Computed values

EAM (force field) gives Ti2CuAl (P4/mmm) (remark: doubtful: it relaxed to a cell whose proportions differ from the given one's by over 8%) a lowest optical phonon at the zone centre (negative if imaginary) of 152.7 cm⁻¹. DFT-HSE06 predicts that YPdAgGe2 (I-4m2) has a lowest optical phonon at the zone centre (negative if imaginary) of 83.62 cm⁻¹.